WPt2Ni2 (C2/m) | PBEsol+DMFT | Sommerfeld parameter γ 9.585 mJ/(mol K²)
a-Sb$_{0.24}$S$_{0.76}$ | r2SCAN+rVV10 (remark: a learned potential made the glass) | phonon entropy at room temperature 4.22 k_B per atom | ZPE 36.5 meV per atom
ScMg$_3$ (Fm$\bar{3}$m, #225) | DFT-r2SCAN | energy above the convex hull 0.0 meV per atom | E$_{coh}$ 2.32 eV atom⁻¹ | D(E$_F$) 0.52 per eV per atom | bare electronic specific heat coefficient γ 4.92 mJ/(mol K²) | density 2.18 g/cc
Ti$_8$Mo$_2$Os (C2/m, #12) | DFT-r2SCAN | energy above the convex hull 26 meV per atom | E$_{coh}$ 5.35 eV atom⁻¹ | D(E$_F$) 0.98 per eV per atom | bare electronic specific heat coefficient γ 25.5 mJ/(mol K²) | density 7.14 g/cc | formation energy E$_f$ calculated with spin–orbit coupling (SOC) -0.181 eV atom⁻¹
Zr2TaCu6 (P6/mmm) | DFT-r2SCAN | energy above the convex hull 74 meV per atom | E$_{coh}$ 4.83 eV atom⁻¹ | D(E$_F$) 0.43 per eV per atom | bare electronic specific heat coefficient γ 9.09 mJ/(mol K²) | density 9.55 g/cc | formation energy E$_f$ calculated with spin–orbit coupling (SOC) -0.085 eV atom⁻¹
SrCaSeS (R3m) | r2SCAN+rVV10 | C$_V$,m at 50 K 28.0 J/(mol K) | C$_V$,m at 100 K 65.6 J/(mol K) | C$_V$,m at 200 K 88.8 J/(mol K) | C$_V$,m at 298 K 94.4 J/(mol K) | C$_V$,m at 600 K 98.4 J/(mol K) | C$_V$,m at 1000 K 99.2 J/(mol K)
Cr$_5$Ir (P4/mmm, #123) | PBEsol+DMFT | Sommerfeld parameter γ 19.344 mJ/(mol K²)
Lu$_3$NiAl$_3$Ge$_2$ (P$\bar{6}$2m, #189) | PBEsol+DMFT | Sommerfeld parameter γ 8.433 mJ/(mol K²)
BaPdSi (P213) | DFT-r2SCAN | energy above the convex hull 0.0 meV per atom | E$_{coh}$ 4.41 eV atom⁻¹ | D(E$_F$) 0.22 per eV per atom | bare electronic specific heat coefficient γ 1.56 mJ/(mol K²) | density 6.00 g/cc
WTiCo$_8$Al$_2$ (P3m1, #156) | PBEsol+DMFT | Sommerfeld parameter γ 72.78 mJ/(mol K²)
AuAs (Cmcm, #63) | DFT-r2SCAN | lowest optical phonon frequency at Γ (imaginary shown as negative) 67.02 1/cm | average linear CTE at room temperature 15.53 10⁻⁶/K | thermodynamic Grüneisen parameter γ$_{th}$ at room temperature 1.961 | heat capacity at constant pressure (300 K) 50.28 J/(mol K) | entropy (298.15 K) 88.32 J/(mol K)
KLaSi(CN$_2$)$_4$ (P2$_1$2$_1$2, #18) | DFT-r2SCAN | vibrational entropy at 50 K 30 J/(mol K) | vibrational entropy at 100 K 94 J/(mol K) | vibrational entropy at 200 K 206 J/(mol K) | vibrational entropy at 298 K 294 J/(mol K) | vibrational entropy at 600 K 484 J/(mol K) | vibrational entropy at 1000 K 650 J/(mol K)
LaTaIr (P4/nmm, #129) | DFT-r2SCAN | energy above the convex hull 67 meV per atom | E$_{coh}$ 6.92 eV atom⁻¹ | D(E$_F$) 0.71 per eV per atom | bare electronic specific heat coefficient γ 5.01 mJ/(mol K²) | density 11.93 g/cc | formation energy E$_f$ calculated with spin–orbit coupling (SOC) -0.598 eV atom⁻¹
BaSrCuO$_3$ (C2/m, #12) | DFT-r2SCAN | vibrational entropy at 50 K 12.0 J/(mol K) | vibrational entropy at 100 K 44.4 J/(mol K) | vibrational entropy at 200 K 108.6 J/(mol K) | vibrational entropy at 298 K 157.8 J/(mol K) | vibrational entropy at 600 K 254.4 J/(mol K) | vibrational entropy at 1000 K 329.4 J/(mol K)
BaGd$_2$Te$_4$ (Pnma, #62) | r2SCAN+rVV10 | C$_V$,m at 50 K 100.8 J/(mol K) | C$_V$,m at 100 K 149.1 J/(mol K) | C$_V$,m at 200 K 167.3 J/(mol K) | C$_V$,m at 298 K 171.5 J/(mol K) | C$_V$,m at 600 K 173.6 J/(mol K) | C$_V$,m at 1000 K 174.3 J/(mol K)
CuCN2 (R-3m), -4.5% uniaxial strain along [0001], other dimensions held | PBEsol+DMFT | Sommerfeld parameter γ 4.384 mJ/(mol K²)
Fe$_{0.7}$B$_{0.24}$P$_{0.06}$ metallic glass | DFT-r2SCAN (remark: a learned potential made the glass) | phonon entropy at room temperature 2.78 k_B per atom | ZPE 53.4 meV per atom
Ca$_2$Nb$_2$O$_7$ (calcium pyroniobate) (P$\bar{1}$, #2) | DFT-r2SCAN | C$_V$,m at 50 K 36 J/(mol K) | C$_V$,m at 100 K 99 J/(mol K) | C$_V$,m at 200 K 173 J/(mol K) | C$_V$,m at 298 K 210 J/(mol K) | C$_V$,m at 600 K 253 J/(mol K) | C$_V$,m at 1000 K 266 J/(mol K); vs measured: Ca2Nb2O7 (phase not stated): heat capacity 218.1 J/(mol K) (298.15 K)
Ca$_6$Zn$_5$Sn (Immm, #71) | DFT-r2SCAN | energy above the convex hull 65 meV per atom | E$_{coh}$ 2.26 eV atom⁻¹ | D(E$_F$) 0.51 per eV per atom | bare electronic specific heat coefficient γ 14.5 mJ/(mol K²) | density 3.78 g/cc | formation energy E$_f$ calculated with spin–orbit coupling (SOC) -0.332 eV atom⁻¹
Mg$_3$Hf$_2$Zr$_2$ (Cmmm, #65) | DFT-r2SCAN | energy above the convex hull 72 meV per atom | E$_{coh}$ 4.12 eV atom⁻¹ | D(E$_F$) 0.40 per eV per atom | bare electronic specific heat coefficient γ 6.58 mJ/(mol K²) | density 6.29 g/cc | formation energy E$_f$ calculated with spin–orbit coupling (SOC) 0.055 eV atom⁻¹
HfZr$_2$Ni$_4$Si$_4$ (Immm, #71) | DFT-r2SCAN | energy above the convex hull 23 meV per atom | E$_{coh}$ 5.89 eV atom⁻¹ | D(E$_F$) 0.24 per eV per atom | bare electronic specific heat coefficient γ 6.3 mJ/(mol K²) | density 7.60 g/cc | formation energy E$_f$ calculated with spin–orbit coupling (SOC) -0.883 eV atom⁻¹
Y2RuSi (Amm2) | PBEsol+DMFT | Sommerfeld parameter γ 5.796 mJ/(mol K²)
LaPt$_4$Sn (F$\bar{4}$3m, #216) | DFT-r2SCAN | energy above the convex hull 99 meV per atom | E$_{coh}$ 5.77 eV atom⁻¹ | D(E$_F$) 0.65 per eV per atom | bare electronic specific heat coefficient γ 9.24 mJ/(mol K²) | density 15.05 g/cc | formation energy E$_f$ calculated with spin–orbit coupling (SOC) -0.751 eV atom⁻¹
LaMgSn$_2$ (P4/mmm, #123) | DFT-r2SCAN | energy above the convex hull 63 meV per atom | E$_{coh}$ 3.61 eV atom⁻¹ | D(E$_F$) 0.56 per eV per atom | bare electronic specific heat coefficient γ 5.28 mJ/(mol K²) | density 6.16 g/cc | formation energy E$_f$ calculated with spin–orbit coupling (SOC) -0.577 eV atom⁻¹
ordered Mg$_{1.5}$Zn$_{0.5}$Rh (Cmmm, #65) | DFT-r2SCAN | energy above the convex hull 41 meV per atom | E$_{coh}$ 3.32 eV atom⁻¹ | D(E$_F$) 0.50 per eV per atom | bare electronic specific heat coefficient γ 3.57 mJ/(mol K²) | density 6.22 g/cc
MgTiRh$_4$Zn$_2$ (P4/mmm, #123) | DFT-r2SCAN | C$_V$,m at 50 K 43.2 J/(mol K) | C$_V$,m at 100 K 116.0 J/(mol K) | C$_V$,m at 200 K 170.4 J/(mol K) | C$_V$,m at 298 K 185.6 J/(mol K) | C$_V$,m at 600 K 196.0 J/(mol K) | C$_V$,m at 1000 K 198.4 J/(mol K)
AgCd$_2$GaO$_4$ (I$\bar{4}$2m, #121) | DFT-r2SCAN | C$_V$,m at 50 K 56.0 J/(mol K) | C$_V$,m at 100 K 92.8 J/(mol K) | C$_V$,m at 200 K 140.8 J/(mol K) | C$_V$,m at 298 K 164.8 J/(mol K) | C$_V$,m at 600 K 188.8 J/(mol K) | C$_V$,m at 1000 K 196.0 J/(mol K)
Co$_3$Si (P6$_3$/mmc, #194), [0001] axis strained uniaxially by -2.4% | PBEsol+DMFT | Sommerfeld parameter γ 18.900 mJ/(mol K²)
Ni$_5$Cu$_6$ (C2/m, #12) | PBEsol+DMFT | Sommerfeld parameter γ 38.64 mJ/(mol K²)
NiS2, (100) film, about 9 Å thick, with Se for the outermost S | PBEsol+DMFT | Sommerfeld parameter γ 8.760 mJ/(mol K²)
RhGa4 (P-421c) | PBEsol+DMFT | Sommerfeld parameter γ 3.630 mJ/(mol K²)
ordered NiAs$_{0.5}$P$_{0.5}$ (P2$_1$/c, #14) | DFT-r2SCAN | energy above the convex hull 51 meV per atom | E$_{coh}$ 4.26 eV atom⁻¹ | D(E$_F$) 0.36 per eV per atom | bare electronic specific heat coefficient γ 1.72 mJ/(mol K²) | density 6.93 g/cc